- AgInSeS in Pc, 2 + 2 superlattice: r²SCAN heat of formation -0.5 eV per atom
- C8H8O3S in P21/c: r²SCAN+rVV10 heat of formation -0.3 eV per atom
- KBiMo2O8 in P-3m1: r²SCAN heat of formation -2.0 eV per atom
- ScLi3P2 in P-3m1, No. 164: r²SCAN heat of formation -1.1 eV per atom
- Co2MgLa2 in P4/mbm, No. 127: r²SCAN heat of formation 0.0 eV per atom
- ZnIrZr2 in Amm2, No. 38: r²SCAN heat of formation -0.6 eV per atom
- CaTiSiO5 in C2/c: PBE0 heat of formation -3.2 eV per atom [measured: CaTiSiO5 (titanite, P21/c): formation enthalpy -2598 kJ/mol]
- Mo2Nb in Fd-3m, No. 227: GGA-PBEsol heat of formation 0.1 eV per atom
- AuSr2P in R-3m, No. 166: PBEsol+D3(BJ) heat of formation -0.8 eV per atom
- AlGa2Ag in R3m, No. 160: r²SCAN heat of formation 0.1 eV per atom
- Cs2I2S5O in Cm, No. 8: r²SCAN heat of formation -0.3 eV per atom
- Ti2SnN in R3m: r²SCAN heat of formation -1.2 eV per atom